{"formula": "AgGa4Pd3Sr2", "sg": "#115", "xc": "r2SCAN", "bulk modulus K [GPa]": 82}
{"formula": "ScHf5N3", "sg": "C2/m", "xc": "r2SCAN", "bulk modulus K [GPa]": 190}
{"formula": "AlB2GaN4", "sg": "#38", "xc": "PBEsol", "bulk modulus K [GPa]": 266}
{"formula": "AuScZn", "sg": "#189", "xc": "r2SCAN", "bulk modulus K [GPa]": 108}